DFT results

CaPdP2O7 in Imma, electrons; r²SCAN+SOC (remark: The undoped crystal's own electrons and holes change the coefficient by 10 μV/K or more up to 10¹⁹ per cm³ at 600 K and up to 10²⁰ at 900 K, and the second set's often at heavier doping and lower temperature too. Those values, of which some even have their sign reversed, hang on the gap, and on giving electrons and holes the same relaxation time. r2SCAN usually makes a gap too narrow. HSE06 gives these bands a gap of 2.38 eV); Seebeck coefficient α for a doping density of 1e+18/cm³ at 300 K -686 μV K⁻¹; Seebeck coefficient α for a doping density of 1e+19/cm³ at 300 K -487 μV K⁻¹; Seebeck coefficient α for a doping density of 1e+20/cm³ at 300 K -289 μV K⁻¹; Seebeck coefficient α for a doping density of 1e+21/cm³ at 300 K -101 μV K⁻¹
cubic SrF2 in Fm-3m, electrons; r²SCAN+SOC; Seebeck coefficient α for a doping density of 1e+18/cm³ at 300 K -412 μV K⁻¹; Seebeck coefficient α for a doping density of 1e+19/cm³ at 300 K -220 μV K⁻¹; Seebeck coefficient α for a doping density of 1e+20/cm³ at 300 K -72 μV K⁻¹